With r2SCAN+rVV10, harmonic, we obtain for monoclinic Ag2Ba2HfSe5 (C2/m) a maximum phonon frequency (dispersion-corrected r2SCAN) of 212 cm^-1, a DFT (r2SCAN) vibrational entropy at T = 298 K of 444 J/(mol K) and a largest imaginary phonon frequency (r2SCAN, given as negative, 0 if none) of 0 cm^-1.
Calculations on dimorphite (As4S3) (Pnma) with r2SCAN+rVV10, harmonic yield a maximum phonon frequency (dispersion-corrected r2SCAN) of 375 cm^-1, a vibrational entropy at 298 K (dispersion-corrected r2SCAN) of 245.0 J/(mol K) and an ω of the most imaginary phonon mode (vdW-corrected r2SCAN, negative, 0 if absent) of 0 cm^-1.
Calculations on cubic AlAs8In7 (F-43m) with r2SCAN+rVV10, harmonic yield a maximum phonon frequency (dispersion-corrected r2SCAN) of 331 cm^-1, a vibrational entropy at 298 K (dispersion-corrected r2SCAN) of 590 J/(mol K), an ω of the most imaginary phonon mode (vdW-corrected r2SCAN, negative, 0 if absent) of 0 cm^-1, an RMS displacement of In along one axis at 0 K (r2SCAN) of 0.0418 angstrom, a r²SCAN average force constant of indium of 135 N/m and a single-axis r.m.s. atomic displacement √⟨u²⟩ of In at T = 298 K (r2SCAN with van der Waals correction) of 0.1117 angstrom.